monoclinic In2CuAsTe2 (Cm)
functional: r²SCAN+rVV10
cell volume per atom: 29.3 Å³ per atom

monoclinic V16SiC4 (C2/m), Va_{V}^{×} defect (site 3 of 6), 42-atom cell, chemical potentials of the pure elements
functional: MACE-MPA-0 (machine-learned potential)
defect formation enthalpy ΔHf: 1.77 eV

rhombohedral PaRbN2 (R-3m)
functional: r²SCAN shifted to the HSE06 gap
refractive index at 589 nm (E ⊥ c): 2.62
nc(589 nm): 2.23

zero-dimensional perovskite SnCs4Br6
functional: r²SCAN+rVV10
conduction-band effective mass: 1.40 m_0

orthorhombic Al4PtRu3 (Pmmm)
functional: DFT (r2SCAN)
unscreened Drude plasma energy: 5.53 eV
lowest principal unscreened plasma frequency: 5.18 eV
ħω of the lowest plasmon: 23.63 eV
opaque-surface solar absorptance α_sol: 43 %
visible light transmittance of a 10 nm film: 38 %
bandwidth of hyperbolic dispersion: 0.00 eV

olivine magnesium orthogermanate, T = 300 K
functional: DFT (r2SCAN)
frequency at 50% cumulative lattice thermal conductivity for 100 nm grains: 104 1/cm
frequency at 90% cumulative lattice thermal conductivity for 100 nm grains: 230 1/cm

low-temperature monoclinic bismuth(III) phosphate, p-type conduction
functional: HSE06 + spin-orbit coupling
S at carrier concentration 1e+18 cm⁻³ and T = 600 K: 770 μV/K
S at carrier concentration 1e+19 cm⁻³ and T = 600 K: 571 μV/K
S at carrier concentration 1e+20 cm⁻³ and T = 600 K: 375 μV/K
S at carrier concentration 1e+21 cm⁻³ and T = 600 K: 192 μV/K

ScHfRuZn (P4mm)
functional: DFT (r2SCAN)
mean Sc Bader volume: 11.1 Å^3
mean Hf Bader volume: 14.3 Å^3
mean Ru Bader volume: 23.7 Å^3
mean Zn Bader volume: 20.9 Å^3

orthorhombic Sc2Ba2O5 (Pnma)
functional: DFT (r2SCAN)
one-dimensional r.m.s. amplitude of vibration of barium atoms at 298 K: 0.084 Å
one-dimensional r.m.s. amplitude of vibration of scandium atoms at 298 K: 0.075 Å
one-dimensional r.m.s. amplitude of vibration of oxygen atoms at 298 K: 0.094 Å

ZrTe (P-6m2)
functional: DFT (r2SCAN)
elastic shear modulus: 58.8 GPa
Young's modulus: 147 GPa

cubic bismuth (Im-3m)
functional: r²SCAN+rVV10
unscreened Drude plasma energy: 10.57 eV
ħω of the lowest plasmon: 15.49 eV
localised surface plasmon Q factor (−ε1/ε2) for 633 nm light: 1.4
opaque-surface solar absorptance α_sol: 16 %
visible light transmittance of a 10 nm film: 18 %
avg. Im ε_inter for λ from 800 to 2500 nm: 19

orthorhombic SnFr2P2 (Ibam)
functional: r²SCAN+rVV10
electron occupation of the 5s subshell per tin atom: 1.3
occupied Sn 5s band center relative to the valence band maximum: -7.79 eV
electron occupation of the 5p subshell per tin atom: 2.3
electron occupation of the 3p subshell per phosphorus atom: 4.2
occupied P 3p band center relative to the valence band maximum: -1.59 eV